## InGaSeTe (space group P3m1), sheet, 2 layers
rVV10 results
cleavage energy: 0.4 J/m2

## VOF₃ (space group Cmc2₁), two-dimensional crystal, 2 ML
PET-OMAD-S+D3(BJ) (machine-learned potential) results
cleavage energy: 0.2 J/m2

## ordered Hf₀.₂₅Zr₀.₂₅Ti₀.₅Se₂ (space group C2/m), two-dimensional crystal, 2 ML
r2SCAN+D3(BJ) results
cleavage energy: 0.4 J/m2

## ZrPt₄S₅Se₅ (space group Cm), two-dimensional crystal, 2 ML
r2SCAN+D3(BJ) results
cleavage energy: 0.4 J/m2

## Nb₃SBr₇ (space group P3m1), two-dimensional crystal, layer count 1
r2SCAN+D3(BJ) results
cleavage energy: 0.3 J/m2